## PrAu2Al in Pnma
r²SCAN results
unit-cell volume (Z = 4): 349.1 Å³
volume per atom: 21.82 Å³

## AuRbO2 in C2/m, No. 12
PBEsol+D3(BJ) results
unit cell volume (Z = 2): 138.0 Å³

## CdHf4C3 in P6_3/mmc, No. 194
r²SCAN results
volume of the unit cell: 240.8 Å³
number of atoms in the cell: 16

## InMn2LiTe4 in I-42m, No. 121
MACE-MPA-0 (machine-learned potential) results
volume of the unit cell (16 atoms): 530.3 Å³

## ZnCdMg2O4 in P4/mmm, No. 123
LDA results
unit-cell volume: 82.33 Å³
number of formula units Z: 1

## Rh6LiSi4 in P-6m2, No. 187
PET-MAD-S 1.6 (machine-learned potential) results
unit cell volume (Z = 1): 152.9 Å³

## MgK3Rb3Cl8 in R-3m, No. 166
r2SCAN+rVV10 results
unit cell volume (hexagonal axes, 45 atoms): 1485 Å³

## Sn3Au2 in C2/m, No. 12
r²SCAN results
volume of the unit cell: 754.2 Å³
number of formula units Z: 6

## AlGaAsSb in R3m, No. 160
PET-MAD-S 1.6 (machine-learned potential) results
cell volume V (hexagonal axes): 310.1 Å³
number of formula units Z: 3

## SnO2 in Cc, No. 9
r²SCAN results
volume of the unit cell (24 atoms): 536.0 Å³

## α-Sn4Ir
PET-OMat-S (machine-learned potential) results
conventional cell volume (Z = 3): 359.9 Å³
volume per atom: 23.99 Å³

## Ni3CoSc4 in P4/mmm, No. 123
PET-OMat-S (machine-learned potential) results
conventional cell volume: 125.6 Å³
number of formula units Z: 1

## AlAg in P-6m2, No. 187
PBEsol results
volume of the unit cell: 32.36 Å³
number of formula units Z: 1

## Al4P2AsSb in P-42m, No. 111
r²SCAN results
unit cell volume (8 atoms): 185.1 Å³

## Hf2BaSrO6 in P4/mmm, No. 123
PBEsol results
cell volume: 139.9 Å³
number of atoms in the cell: 10
volume per atom: 13.99 Å³

## In2Zn2ScLa in P3m1, No. 156
r²SCAN results
unit cell volume: 137.7 Å³
number of atoms in the cell: 6
volume per atom: 22.95 Å³

## TiZrBa2O6 in Fm-3m, No. 225
PBEsol results
unit cell volume: 544.6 Å³
number of atoms in the cell: 40

## alpha-KHF2
PBEsol results
volume of the conventional unit cell (16 atoms): 213.9 Å³

## VSe2Br2 in P-1, No. 2
r2SCAN+rVV10 results
cell volume: 275.7 Å³
number of formula units Z: 2

## zinc-blende Si0.5Ge0.5 in F-43m, No. 216
r²SCAN results
unit-cell volume (8 atoms): 170.5 Å³

## CsCl-type TlCl
SCAN results
cell volume V: 55.68 Å³
number of formula units Z: 1
volume per atom: 27.84 Å³

## IrRu3 in R-3m, No. 166
PBEsol results
unit cell volume (hexagonal axes, 12 atoms): 162.5 Å³
volume per atom: 13.54 Å³

## WTiNa2O6 in R3, No. 146
PBEsol results
volume of the unit cell (hexagonal axes): 337.1 Å³
number of formula units Z: 3

## Sr3YScAs4 in Cm
r²SCAN results
unit cell volume: 4150 Å³
number of atoms in the cell: 144
volume per atom: 28.82 Å³